Simulation summary

Calculations on PbMgHgF6 (P-31c) with DFT-r2SCAN yield an EFG asymmetry parameter η at the Pb site of 0.00, an EFG Vzz (Mg) of 0.26 ×10²¹ V/m², an EFG asymmetry parameter η at the Mg site of 0.00, a Mg quadrupolar coupling magnitude of 1.27 MHz and a max. NQR freq. (Mg) of 0.382 MHz. With r2SCAN+rVV10, we obtain for trigonal ordered K₀.₅Li₀.₅AlI₄ (P-3) an EFG asymmetry parameter η at the Al site of 0.00, an Al quadrupolar coupling magnitude of 0.653 MHz and a max. NQR freq. (Al) of 0.196 MHz.